We ran DFT (PBE) on tetragonal B4EuNi4 (space group P4_2/n, no. 86) and found that its shear modulus is 74 GPa and its Young's modulus is 196 GPa.
We ran r2SCAN meta-GGA on hexagonal BCo3YZn (space group P6/mmm, no. 191) and found that its energy of formation is -0.28 eV/atom.
When tetragonal MoNbW (space group I4mm, no. 107) is calculated with DFT (PBEsol), the resistivity times mean free path, ρλ (in the basal plane) is 8.212 10⁻¹⁶ Ω m² and the resistivity times mean free path, ρλ (along c) is 9.901 10⁻¹⁶ Ω m².
When tetragonal C3Cl2Lu2 (space group I4/mmm, no. 139) is calculated with r²SCAN+D4, the density is 5.63 g/cm³ and the energy above competing phases is 480 meV/atom.
We ran r²SCAN, with polar phonons by Feynman's polaron on tetragonal AgLiSe (space group P4/nmm, no. 129) and found that its mass of the electrons' large polaron is 0.231 mₑ and its mass of the holes' large polaron is 0.869 mₑ.
When cubic Na2S (space group Fm-3m, no. 225) is calculated with PBEsol+D3(BJ), the lowest optical phonon at the zone centre (negative if imaginary) is 214.5 cm⁻¹.
We ran r2SCAN meta-GGA on hexagonal InS2Zr (space group P6_3/mmc, no. 194) and found that its volume is 24.8 Å³/atom.
We ran DFT (PBEsol) on TaNb2N3 (space group P-6m2) and found that its density of states within about 0.2 eV of the Fermi level is 0.094 states/eV per atom.